Computed values

Q: What does r2SCAN meta-GGA give for Pb5 S2 Sn1 Te4 in Pm (-1.2% biaxial strain in the (100) plane)?
A: The distance from lead to the furthest atom in its first coordination sphere is 3.496 Å and the εzz (z normal to the (100) plane) is 1.456 %.

Task: estimate the r2SCAN meta-GGA result for O8 Pb2 Ti3 in C2/m (+1% biaxial strain in the (010) plane).
Answer: distance from lead to the furthest atom in its first coordination sphere 2.349 Å and εzz (z normal to the (010) plane) -0.546 %